Simulation summary

Crystal; Space group; Functional; Result
TiSiC2; P6_3mc; r²SCAN; "unit cell volume 93.56 Å³; number of atoms in the cell 8"
InGaAl2P4; P-42m; r²SCAN; "volume of the unit cell 172.9 Å³; number of atoms in the cell 8; volume per atom 21.61 Å³"
LiScTi2O6; Pmc2_1; r²SCAN; volume of the conventional unit cell (Z = 2) 203.0 Å³
NaScZr2O6; Amm2; MACE-MPA-0 (machine-learned potential); "conventional cell volume 292.2 Å³; number of atoms in the cell 20"